At the DFT (r2SCAN) level, Cs4RhO4 (C2/m) (remark: another spin order may be lower) shows a magnetic moment of 3.00 μB per formula unit.
According to r2SCAN+rVV10, Rb4Cu3Cl10 (I4/mmm) has a magnetic moment of 0.92 μB per formula unit.
According to DFT (r2SCAN), Ni2Pd6Ag (P-6m2) has a magnetic moment of 0.00 μB per formula unit.
According to r2SCAN+rVV10, BiMo2O7 (Cmcm) has a magnetic moment of 0.00 μB per formula unit.
At the DFT (r2SCAN) level, GdWN3 (Pna21) shows a magnetic moment of 0.00 μB per formula unit.
According to DFT (r2SCAN), Ti5GeSi2 (I4/mcm) has a magnetic moment of 0.00 μB per formula unit.
According to DFT (r2SCAN), CrPdPt3 (C2/m) has a magnetic moment of 0.00 μB per formula unit.
At the r2SCAN+rVV10 level, Te3Cl2 (P21/c) shows a magnetic moment of 0.00 μB per formula unit.